Within r2SCAN+rVV10, trigonal MgBi (P-3m1, no. 164) is found to have a magnetic moment of 0.00 μB/formula unit. MnZr2MoB8 (Pmmm) was studied in AM05 (remark: another spin order may be lower), where its magnetic moment equals 3.12 μB per formula unit. Fe3Al2B2 (Cmmm) was studied in r2SCAN meta-GGA, where its magnetic moment equals 0.00 μB per formula unit. Cu3SnBr2F6 (C2/m) was studied in r2SCAN+U, where its magnetic moment equals 1.00 μB/formula unit. Within r2SCAN meta-GGA, BaHf2N3 (P-3m1) is found to have a net moment per formula unit of 0.00 μB. Ir3Sb2Te4 (P21/c) was studied in r2SCAN+rVV10, where its total magnetization equals 0.00 μB per formula unit. Within r2SCAN meta-GGA, tetragonal Lu₂RuIn (P4/mmm, no. 123) is found to have a total spin moment per formula unit of 0.00 μB. B1 yttrium(III) nitride was studied in r2SCAN+rVV10, where its net moment per formula unit equals 0.00 μB. tetragonal Sr₂HfRuO₆ (I4/m, no. 87) was studied in DFT (PBE), where its net moment equals 2.0 μB/formula unit. AuCrS2 (R-3m) was studied in DFT-LDA (remark: other calculations of this phase find no net moment), where its net moment per formula unit equals 3.0 μB. Within rev-vdW-DF2, cubic Ne₆₃Tl (Fm-3m, no. 225) (remark: the magnetic order is undecided) is found to have a magnetic moment per formula unit of 1.00 μB. Within r2SCAN+rVV10, Ca5PbGe2 (I4/mcm) is found to have a total magnetic moment per formula unit of 0.00 μB. trigonal Ti₂₁WMo₆N₃₀ (P-31m, no. 162) was studied in r2SCAN meta-GGA, where its total spin moment equals 0.00 μB/formula unit. Ga2Si2O7 (C2/m) was studied in r2SCAN meta-GGA, where its total magnetic moment equals 0.00 μB/formula unit. tetragonal Hg₃Cd₃In (I4mm, no. 107) was studied in r2SCAN meta-GGA, where its total magnetization equals 0.00 μB per formula unit. Within HSE06 hybrid DFT, cubic uranium monoantimonide (Fm-3m, no. 225) (remark: another spin order may be lower) is found to have a magnetic moment per formula unit of 2.98 μB. Within DFT-LDA, Ti2Si (I4/mcm) is found to have a magnetic moment of 0.00 μB per formula unit. Within r2SCAN+rVV10, monoclinic As₄Se₂S₃ (P2₁/m, no. 11) is found to have a magnetic moment of 0.00 μB/formula unit. Within DFT (PBEsol), monoclinic MnAu₆Cd₂ (C2/m, no. 12) (remark: not the ground state) is found to have a total magnetic moment of 4.14 μB per formula unit. tetragonal TmPt₃B (I4mm, no. 107) was studied in DFT (PBE) (remark: 4f moments left out), where its total magnetic moment equals 0.00 μB/formula unit. tetragonal SrIrFeB₂ (I-4m2, no. 119) was studied in AM05, where its total magnetic moment equals 0.49 μB/formula unit. tetragonal YCrFeSi₂ (I-4m2, no. 119) was studied in r2SCAN meta-GGA, where its total magnetization equals 0.00 μB per formula unit. Within r2SCAN meta-GGA, orthorhombic NbFeSi (Pnma, no. 62) is found to have a M_tot per f.u. of 0.00 μB. trigonal Co₁₂Ir₂₃Zn₁₃ (P3m1, no. 156) was studied in r2SCAN meta-GGA (remark: the magnetic order is undecided), where its magnetic moment equals 0.00 μB per formula unit.